DFT results

[r2SCAN meta-GGA] Cs₃KCu₃Ag (space group Pmm2): cell volume = 303.3 Å³, number of atoms in the cell = 8, volume per atom = 37.91 Å³
[HISS+SOC] In₂Al₄AsPSb₄ (space group Cm): cell volume (24 atoms) = 673.1 Å³, volume per atom = 28.05 Å³
[r2SCAN meta-GGA] Al₂BiAs (space group I4̄2d): cell volume = 433.6 Å³, number of formula units Z = 4
[WC] NaCl-type cobalt monocarbide: cell volume (Z = 4) = 62.49 Å³, volume per atom = 7.812 Å³
[r2SCAN meta-GGA] cobalt carbonate (space group R3̄c): cell volume (hexagonal axes, 30 atoms) = 277.8 Å³
[DFT (PBEsol)] tin dioxide (space group P1): cell volume = 322.9 Å³, number of formula units Z = 4, volume per atom = 26.91 Å³
[DFT (PBEsol)] cubic SnTiO₃: cell volume (Z = 1) = 59.33 Å³
[r2SCAN+rVV10] Sr₃Al₂As₄ (space group C2/c): cell volume (Z = 4) = 959.4 Å³
[r2SCAN+rVV10] La₄AsTe₇ (space group P4̄m2): cell volume (12 atoms) = 370.4 Å³, volume per atom = 30.87 Å³
[HSEsol] Rb₈Li₈Mg₇RuO₁₆ (space group Cm): cell volume = 1097 Å³, number of formula units Z = 2
[HSE06 hybrid DFT] ZrPtGe (space group Pnma): cell volume (12 atoms) = 203.9 Å³
[r2SCAN+rVV10] K₂SbTe₃ (space group P4/nmm): cell volume = 445.2 Å³, number of formula units Z = 2, volume per atom = 37.10 Å³
[HSE06 hybrid DFT] HfRh₂Cu (space group P4/mmm): cell volume = 58.37 Å³, number of formula units Z = 1
[r2SCAN+rVV10] cadmium germanium nitride (space group I4̄2d): cell volume (Z = 4) = 207.0 Å³
[Stillinger-Weber (force field)] CdHgSeTe (space group R3m): cell volume (hexagonal axes) = 368.1 Å³, number of atoms in the cell = 12
[DFT (PBE)] manganochromite (manganese chromite): cell volume (56 atoms) = 602.0 Å³, volume per atom = 10.75 Å³